## BaAu9Sb2 (space group R-3m)
r²SCAN results
average imaginary part of the interband relative permittivity (800–2500 nm): 42

## CaPb2IrO6 (space group P21/c)
r²SCAN results
computed band gap: 0.00 eV

## La2O2Se (space group P-3m1), electrons
HSE06 + SOC results
max. power factor/τ (T = 300 K): 9.3 ×10¹⁰ W/(m K² s)
max. power factor/τ (T = 600 K): 29 ×10¹⁰ W/(m K² s)
max. power factor/τ (T = 900 K): 49 ×10¹⁰ W/(m K² s)

## Cs8Sb2S (space group Immm)
r²SCAN+rVV10 results
energy above the convex hull: 21 meV atom⁻¹
E_coh: 2.10 eV atom⁻¹
mass per unit volume: 4.33 g cm⁻³
formation energy E_f calculated with spin–orbit coupling (SOC): -0.751 eV atom⁻¹

## fcc Ni(111) on a B1 MgO(100) substrate
r²SCAN+rVV10 results
remark: this method failed a lab check: work of separation
work per unit area to separate the interface into two free surfaces: 1.00 J/m2

## rhombohedral AlF3(01-12) deposited on rhombohedral BaSiF6(10-10)
r²SCAN+rVV10 with HSE06 band edges results
valence band offset ΔE_v (positive if lower in BaSiF6): -1.17 eV
conduction band offset ΔE_c (positive if lower in BaSiF6): -0.74 eV

## RhIrCl6 (space group C2)
r²SCAN+rVV10 results
effective mass of electrons at an angle of 4° to [101]: 1.3 mₑ
electron effective mass along [010]: 6.6 mₑ
effective mass of electrons at an angle of 3° to [10−1]: 19 mₑ

## Fe2OF3 (space group Imma)
HSE06 results
computed band gap: 1.14 eV

## amorphous Si21Mg15.6B2.3O61.1
r²SCAN+rVV10 results
remark: a learned potential made the glass
harmonic heat capacity at 500 K: 1.02 J g⁻¹ K⁻¹
harmonic heat capacity at 600 K: 1.08 J g⁻¹ K⁻¹

## Cu5Te2Se2 (space group C2/m)
r²SCAN results
electronic DOS at the Fermi energy: 0.64 per eV per atom

## HfSiO4 (space group I41/amd), phosphorus-for-silicon substitution
r²SCAN results
metastable transition level ε(+1/0) measured from the VBM: 5.72 eV
metastable transition level ε(0/-1) measured from the VBM: 4.03 eV
metastable transition level ε(-1/-2) measured from the VBM: 6.20 eV

## K3Eu(PO4)2 (space group P21/m)
r²SCAN results
number of electrons in occupied 3p states per K atom: 6.0
normalized first moment of the occupied K 3p projected density of states about the VBM: -11.48 eV
number of electrons in occupied 5d states per Eu atom: 1.2
normalized first moment of the occupied Eu 5d projected density of states about the VBM: -3.45 eV
number of electrons in occupied 4f states per Eu atom: 6.2
normalized first moment of the occupied Eu 4f projected density of states about the VBM: -0.98 eV

## CH4Co2O7P2 (space group C2/c)
r²SCAN+rVV10 results
mean Bader basin volume V_Bader of Co: 9.9 Å^3
mean Bader basin volume V_Bader of H: 4.4 Å^3
mean Bader basin volume V_Bader of C: 12.7 Å^3
mean Bader basin volume V_Bader of P: 3.3 Å^3
mean Bader basin volume V_Bader of O: 14.7 Å^3

## YAuS2 (space group C2/c)
r²SCAN+rVV10 results
computed direct band gap with SOC: 1.83 eV

## Cd3Zn5Te8 (space group P1), arsenic-for-tellurium substitution (site 7 of 8), site fraction 1/16
LDA results
remark: doubtful: it includes the strain energy of another functional's geometry
energy of substitution: 1.14 eV

## CoNb4S8 (0001) (space group P63/mmc), a half layer of Co termination above 4 S
r²SCAN results
on-site magnetic moment μ of the outermost Co atoms: 1.95 μ_B

## Y2RuRhZn (space group Imm2)
r²SCAN results
interband imaginary permittivity ε″ at 3 eV: 19
interband imaginary permittivity ε″ at 5 eV: 5.9

## Tl2Ag2PaSe4 (space group C2/m)
r²SCAN+rVV10 results
energy above the convex hull: 0.0 meV atom⁻¹
E_coh: 3.99 eV atom⁻¹
mass per unit volume: 8.28 g cm⁻³
formation energy E_f calculated with spin–orbit coupling (SOC): -0.764 eV atom⁻¹

## Sr2InSbSe5 (space group Cmc21)
r²SCAN+rVV10 results
energy above the convex hull: 7 meV atom⁻¹
E_coh: 3.88 eV atom⁻¹
mass per unit volume: 5.38 g cm⁻³
formation energy E_f calculated with spin–orbit coupling (SOC): -1.339 eV atom⁻¹

## Sn4SiTe6 (space group Cc)
r²SCAN+rVV10 results
electron effective mass at 2° from c*: 0.74 mₑ
m_e* (2° from [100]): 1.1 mₑ
electron effective mass along [010]: 1.5 mₑ

## Al2TiI2Br6 (space group C2/m)
r²SCAN+U+rVV10 results
minimum aluminum–bromine bond distance d_min: 2.27 Å
minimum aluminum–iodine bond distance d_min: 2.55 Å
minimum titanium–bromine bond distance d_min: 2.73 Å

## AgGeSbO5 (space group C2/c), electrons
HSE06 + SOC results
S (300 K, doping 1e+18 cm⁻³): -346 μV K⁻¹
S (300 K, doping 1e+19 cm⁻³): -162 μV K⁻¹
S (300 K, doping 1e+20 cm⁻³): -45 μV K⁻¹

## C7NClF4 (space group Pca21)
r²SCAN+rVV10 shifted to the HSE06 gap results
refractive index at 589 nm for light polarized along a: 1.86
RI at 589 nm (along b): 1.87
c-axis refractive index at 589 nm: 1.72

## alpha-Al2O3, carbon-for-aluminum substitution next to a carbon-for-aluminum substitution
HSE06 results
remark: C_Al–C_Al(-6) may not be converged; shallow levels aren't counted
most negative stable charge state: -6 e